| crystal | space group | case | method | remark | result |
|---|---|---|---|---|---|
| (11-1)-oriented C10H8O6Zn surface | No. 15 | terminated by O (out of CO) over a half layer of H, a half layer of H, H, H, C (out of CO) and C, from the bulk band edges | r2SCAN+rVV10 | - | conduction band minimum below the vacuum level 3.8 eV |
| Hf2PtAu | Cmmm | - | DFT (PBEsol) | doubtful: it relaxed to a cell whose proportions differ from the given one's by over 8%; without LO-TO splitting | ω_max(Γ) 150 cm⁻¹ |
| Zn2TeSe | No. 8 | hole-type charge carriers | r2SCAN + spin-orbit coupling | - | absolute Seebeck coefficient S(T = 900 K) at doping level N = 1e+18 cm⁻³ 621 μV K⁻¹; absolute Seebeck coefficient S(T = 900 K) at doping level N = 1e+19 cm⁻³ 424 μV K⁻¹; absolute Seebeck coefficient S(T = 900 K) at doping level N = 1e+20 cm⁻³ 241 μV K⁻¹; absolute Seebeck coefficient S(T = 900 K) at doping level N = 1e+21 cm⁻³ 98 μV K⁻¹ |
| Na2Mg2US6 | No. 12 | - | DFT (r2SCAN) | - | calculated bandgap energy 1.1 eV |
| (001)-oriented Y2Sc4Ge3O2 surface | No. 139 | terminated by Y over Ge | DFT (r2SCAN) | - | scalar surface stress ½ Tr f (positive if tensile) 1.0 N/m |
| Na4CaBi2 | I-42d | - | HSE06+D3 | - | calculated minimum direct energy gap 1.05 eV; calculated density 4.64 g/cc; energy relative to the most stable decomposition products 111 meV atom⁻¹ |
| Cs3Ag2O4 | Cmcm | - | DFT (r2SCAN) | - | net spin moment 0.0 μ_B/atom |
| Sc2Zr2Ir3 | No. 166 | - | DFT (r2SCAN) | - | V_zz(Sc) -3.92 ×10²¹ V/m²; Sc quadrupolar asymmetry parameter η_Q 0.00; absolute value of the nuclear quadrupole coupling constant of scandium 20.8 MHz; highest nuclear quadrupole resonance frequency of scandium 4.46 MHz; V_zz(Zr) 7.02 ×10²¹ V/m²; Zr quadrupolar asymmetry parameter η_Q 0.00 |
| Ca2LaNbO6 | No. 146 | substitutional tungsten impurity at the niobium site (W_Nb) | r2SCAN with HSE06 band edges | - | unpaired electron count at charge +1 0.00; unpaired electron count at charge 0 1; unpaired electron count at charge -1 2; unpaired electron count at charge -2 3 |
| (001)-oriented chalcopyrite MgSiP2 surface | No. 122 | terminated by a half layer of P over MgSi, from the bulk band edges | hybrid DFT (HSE06) | - | conduction band minimum below the vacuum level 4.2 eV |
| La2SiO5 | No. 15 | hydrogen interstitial (H_i), in the growth that favours it most | r2SCAN with HSE06 band edges | - | E_f(q = +1, E_F = E_VBM) -2.09 eV; E_f(q = -1, E_F = E_VBM) 4.82 eV |
| C14H22Cu3O16S2 | No. 2 | - | r2SCAN+rVV10 | - | elastic tensor component C24 -2.0 GPa; elastic tensor component C25 1.6 GPa; elastic tensor component C26 0.5 GPa; elastic tensor component C34 4.6 GPa; elastic tensor component C35 7.6 GPa; elastic tensor component C36 0.7 GPa |